r²SCAN+rVV10, averaged at 300 K predicts that anti-Ruddlesden-Popper Sr4P2O (I4/mmm, #139) has a mean hole effective mass m_h* of 1.16 m_0.